DFT results

* HfV3B4 (#25): DFT-r2SCAN density of electronic states at εF 0.29 per eV per atom
* MoMn4SiC (#36): DFT-r2SCAN density of electronic states at εF 0.26 per eV per atom
* Ti2MoP2 (P4/mbm): DFT-r2SCAN density of electronic states at εF 0.52 per eV per atom
* gamma''-NbNi3 (#139): DFT-r2SCAN density of electronic states at εF 0.38 per eV per atom
* V2Mo3Al (#12): DFT-r2SCAN density of electronic states at εF 0.72 per eV per atom
* BiSc6S4 (#63): DFT-r2SCAN density of electronic states at εF 0.52 per eV per atom
* Sr2Ir2O7 (#227): DFT-r2SCAN density of electronic states at εF 0.55 per eV per atom
* Sc2FeSnC (#123): DFT-r2SCAN density of electronic states at εF 0.33 per eV per atom
* Zr5MoN6 (C2/m): DFT-r2SCAN density of electronic states at εF 0.40 per eV per atom
* Hf3NiC (#63): DFT-r2SCAN density of electronic states at εF 0.62 per eV per atom
* Sc3MgAu4 (#166): DFT-r2SCAN density of electronic states at εF 0.48 per eV per atom
* ScW4O12 (#12): r2SCAN+U density of electronic states at εF 0.099 per eV per atom
* LiScPu2S4 (#10): DFT-r2SCAN density of electronic states at εF 0.29 per eV per atom
* LaBeH5 (#44): DFT-r2SCAN density of electronic states at εF 0.038 per eV per atom
* Zr2TiNi2 (#127): DFT-r2SCAN density of electronic states at εF 1.02 per eV per atom
* BaCuIn6 (P4/mmm): DFT-r2SCAN density of electronic states at εF 0.24 per eV per atom
* CaCuGe3 (P2/m): DFT-r2SCAN density of electronic states at εF 0.27 per eV per atom
* NbVMoFe (#216): DFT-r2SCAN density of electronic states at εF 0.58 per eV per atom
* Ca2YAu6 (C2/m): DFT-r2SCAN density of electronic states at εF 0.37 per eV per atom
* Sc10Ge3As3 (P-62m): DFT-r2SCAN density of electronic states at εF 0.63 per eV per atom
* RhPt9Cu2 (#123): DFT-r2SCAN density of electronic states at εF 0.91 per eV per atom
* Ba2RhZrO6 (#225): DFT-r2SCAN density of electronic states at εF 0.40 per eV per atom
* Zr3NiPt2Ga2Al (#38): DFT-r2SCAN density of electronic states at εF 0.22 per eV per atom
* NbRhGe (Pnma): DFT-r2SCAN density of electronic states at εF 0.20 per eV per atom
* SrLa8Ir4 (#12): DFT-r2SCAN density of electronic states at εF 0.81 per eV per atom
* Sc2Hf3ZrN6 (#12): DFT-r2SCAN density of electronic states at εF 0.25 per eV per atom
* PtAuIn4 (#123): DFT-r2SCAN density of electronic states at εF 0.33 per eV per atom
* ZnGa6Al2 (#187): DFT-r2SCAN density of electronic states at εF 0.39 per eV per atom
* Sr2MgIr2Ga (#72): DFT-r2SCAN density of electronic states at εF 0.25 per eV per atom
* LaAu2Al4Ge (#129): DFT-r2SCAN density of electronic states at εF 0.19 per eV per atom
* HfCo3Si2 (#12): DFT-r2SCAN density of electronic states at εF 0.41 per eV per atom
* La3Zn4In2 (#12): DFT-r2SCAN density of electronic states at εF 0.54 per eV per atom